Formula  Space group  System  Method  Remark  Result
Ba3CdPtO6  R-3c  -  r²SCAN shifted to the HSE06 gap  -  n_∞ 2.13; optical dielectric constant 4.54; refractive index at a wavelength of 589 nm 2.19; Δn (long-wavelength limit) 0.104; double refraction for 589 nm light 0.120; Abbe number (ν_d) 25
LaScNi2Sn2  P-3m1  under +2.25% shear between [11-20] and [0001]  r2SCAN  -  calculated energy gap 0.00 eV
Ta2CrRu5B2  P4/mbm  -  r2SCAN  -  tantalum 5d density of states at the Fermi energy per eV per tantalum atom 0.32; chromium 3d density of states at the Fermi energy per eV per chromium atom 1.10; ruthenium 4d density of states at the Fermi energy per eV per ruthenium atom 0.29; boron 2p density of states at the Fermi energy per eV per boron atom 0.066
RbNaTlSb  R3m  -  r²SCAN+rVV10  -  calculated energy gap 0.78 eV
GdNiSi3  Cmmm  (131) surface  r²SCAN+rVV10  -  work function Φ 4.01 eV
Rh3ZnGa2  P-3m1  -  r2SCAN  -  rhodium 4d density of states at the Fermi energy per eV per rhodium atom 0.33; zinc 3d density of states at the Fermi energy per eV per zinc atom 0.009; gallium 4s density of states at the Fermi energy per eV per gallium atom 0.016; gallium 4p density of states at the Fermi energy per eV per gallium atom 0.084
MnFeNi6  P4/mmm  -  PBEsol  -  300 K current-weighted mean free path of conduction electrons 45 nm; conductivity spin polarization (σ_maj − σ_min)/(σ_maj + σ_min) 84 %
Nb3Zn2N  P4132  -  r2SCAN  -  Nb 4d orbital occupancy per atom 4.3; band center ε_4d − E_F of occupied Nb states -2.42 eV; Zn 3d orbital occupancy per atom 9.9; band center ε_3d − E_F of occupied Zn states -7.31 eV; N 2p orbital occupancy per atom 4.0; band center ε_2p − E_F of occupied N states -5.51 eV
TlCoHfS3  P21/m  -  r2SCAN  With all its spins parallel, the crystal lies 30 meV per spin above this order in r2SCAN, which is far less than in the model. So its spins don't follow the model, and none of these values can be relied on  average on-site plus induced spin moment μ_s per Co 1.8 μB
La2Zn3GaGe4  P-4m2  -  r2SCAN  -  spectral reflectance R(λ) at 450 nm 60 %; spectral reflectance R(λ) at 550 nm 62 %; spectral reflectance R(λ) at 633 nm 61 %; spectral reflectance R(λ) at 650 nm 61 %
C8H9N3S  P21  -  r²SCAN+rVV10  -  C 2p orbital occupancy per atom 2.7; carbon 2p band centre (filled states only, valence band top at zero) -4.99 eV; H 1s orbital occupancy per atom 0.6; hydrogen 1s band centre (filled states only, valence band top at zero) -5.99 eV; N 2p orbital occupancy per atom 3.7; nitrogen 2p band centre (filled states only, valence band top at zero) -5.11 eV
CaNiP4O12  C2/c  -  r²SCAN+U  -  formation energy relative to the convex hull 2 meV atom⁻¹; theoretical density 3.02 g/cm³
Sr6PdAg2  P21/c  -  r2SCAN  -  calculated energy gap 0.00 eV
Rb2MnTe2  Ibam  -  r2SCAN  -  T_MFA 443 K; paramagnetic Curie temperature θ_p -460 K; magnon energy bandwidth 46 meV; highest magnon speed 24 km/s
Mn3(PO4)2(011) slab  P21/c  top layer half a layer of O, then Mn, half a layer of O and P  r²SCAN+U  -  surface relaxation Δz of the outer O atoms (relative to the slab center, outward positive) 0.15 Å
Cs2AgCuO4  Amm2  (010) surface, 7.8 Å film  HISS  -  E_vac − E_CBM 2.23 eV
BiCrTiO6  P42nm  -  r²SCAN+U and HSE06  -  optical dielectric constant 5.86; phonon contribution to the static permittivity 18.7; refractive index 2.42; birefringence 0.237; below-bandgap Fresnel reflectance 0.172; α_el 15.1 Å³ per formula unit
SrAg2SiSe4  I222  -  r²SCAN and r²SCAN+rVV10  -  optical dielectric constant 6.83; phonon contribution to the static permittivity 5.92; refractive index 2.61; birefringence 0.282; below-bandgap Fresnel reflectance 0.199; α_el 31.0 Å³ per formula unit
CaScSi2  Amm2  -  r2SCAN  -  interband contribution to ε_2 at 0.5 eV 21; interband contribution to ε_2 at 0.75 eV 24; interband contribution to ε_2 at 1 eV 17; interband contribution to ε_2 at 1.25 eV 9.0; interband contribution to ε_2 at 1.5 eV 9.9; interband contribution to ε_2 at 2 eV 11
Zn5As2S10  C2  -  r2SCAN  -  theoretical density 3.61 g/cm³; cohesion energy 3.05 eV atom⁻¹
Mg(OH)2/In2Se3-tet heterobilayer  -  -  HSE06 with r²SCAN's spin-orbit shift  -  calculated bandgap of In2Se3-tet 1.50 eV; calculated bandgap of Mg(OH)2 4.69 eV
MgMnVF6  P42nm  -  r²SCAN+U  -  mean Bader charge on magnesium atoms 1.80 e; mean Bader charge on manganese atoms 1.66 e; mean Bader charge on vanadium atoms 1.63 e; mean Bader charge on fluorine atoms -0.85 e
LaNiO3  R-3c  -  r²SCAN+U  -  real part of the dielectric constant at a wavelength of 633 nm 1.5; imaginary part of the dielectric constant at a wavelength of 633 nm 3.6
BaZr3O4F6  Fm-3m  temperature: 300 K  r2SCAN  -  3rd-order/2nd-order force ratio in percent for thermal displacements with classical statistics 13; % of heat-carrying phonon scattering from 4ph processes 5; wave-like tunneling share of κ_L in percent 12
GeAs2Se4  R-3m  -  r²SCAN and r²SCAN+rVV10  has imaginary modes  optical dielectric constant 32.6; refractive index 5.71; birefringence 1.799; below-bandgap Fresnel reflectance 0.493; α_el 34.6 Å³ per formula unit; highest infrared-active longitudinal optical mode frequency 236 cm^-1
C4H6O2S2  P-1  -  r²SCAN+rVV10  -  electron effective mass at 13° from [1−10] 3.2 m_0; m_e* at 13° from c 12 m_0; electron effective mass at 10° from [110] 36 m_0
Sc3Hf2In3  Immm  -  r2SCAN  -  Fermi-level density of states g(E_F) in the presence of SOC 0.63 per eV per atom
MnFe(BO3)2  P-1  -  r²SCAN+U  -  formation energy relative to the convex hull 10 meV atom⁻¹; theoretical density 4.20 g/cm³
Ta1.25V0.75O5  C2/c  random alloy  r2SCAN  -  heat of formation -2.82 eV atom⁻¹
Eu4NiRe2O12  R3m  -  r²SCAN+U  -  d(log moment)/d(log volume) 0.00; bulk modulus B 98.9 GPa
La3Ge3Br2  C2/m  -  r²SCAN+rVV10  -  ω_p 1.82 eV; root-mean-square Fermi velocity 3.55 ×10⁵ m/s; ρ·λ 55.0 ×10⁻¹⁶ Ω m²; lowest free-carrier plasma energy 0.72 eV; ħω_p (max) 2.78 eV; best-axis ρλ 24.8 ×10⁻¹⁶ Ω m²
Zr3Zn  P4/mmm  -  r2SCAN  -  heat of formation -0.13 eV atom⁻¹